FePd<sub>2</sub>Pt<sub>9</sub> intermetallic (space group P4/mmm, tetragonal) was studied in r2SCAN, where its V/N equals 15.0 Å3/atom.